DFT results

At the r²SCAN level, Y₃Mg₃RhPd₂ (P-62m) shows a R(450 nm) of 47 %, a R(550 nm) of 49 %, a R(633 nm) of 62 % and a R(650 nm) of 63 %. According to r²SCAN+U, Ga₂AlCrO₆ (R3) has a F_vib(50 K) of 79 meV/atom, a F_vib(100 K) of 78 meV/atom, a F_vib(200 K) of 73 meV/atom, a F_vib(298 K) of 62 meV/atom, a F_vib(600 K) of -6 meV/atom and a F_vib(1000 K) of -151 meV/atom. At the HSE12+SOC level, In₇P₃AsSb₃ (R3m) shows a calculated band gap of 0.00 eV. According to r²SCAN, NdCoGe₃ (I4mm) has a R(450 nm) of 52 %, a R(550 nm) of 59 %, a R(633 nm) of 58 % and a R(650 nm) of 58 %.